DFT results

crystal, symmetry, functional, result, lab value
AlNaK2Sb2, No. 72, PBE, density 3.09 g/cm³; energy above competing phases -51 meV/atom; cohesive energy 2.42 eV/atom, -
rhombohedral KNbO3, R3m, r2SCAN, density 4.59 g/cm³; energy above competing phases -65 meV/atom; cohesive energy 5.94 eV/atom, "KNbO3 (orthorhombic, Amm2): density = 4.617 g/cm³"
Li4SeBr2, R3m, r2SCAN+rVV10, density 3.08 g/cm³; energy above competing phases 62 meV/atom; cohesive energy 3.27 eV/atom, -
AgCuS4, P2/m, r2SCANh, density 4.57 g/cm³, -
CuSe, F-43m, r2SCAN+rVV10, density 5.96 g/cm³; cohesive energy 3.58 eV/atom; states at Fermi level 0.79 per eV per atom, "CuSe (P63/mmc): cohesive energy = 603 kJ/mol (heats of formation); CuSe (klockmannite (α), P63/mmc): density = 5.99 g/cm³"
Ni2Sr2O5, No. 55, r2SCAN+U, density 5.58 g/cm³; energy above competing phases 73 meV/atom; states at Fermi level 0.27 per eV per atom, -
La2NaCsO4, No. 26, r2SCAN+rVV10, density 5.26 g/cm³; cohesive energy 5.53 eV/atom, -
ordered TiSe0.5S1.5, No. 164, r2SCAN+rVV10, density 3.75 g/cm³; energy above competing phases 4 meV/atom; cohesive energy 5.09 eV/atom, -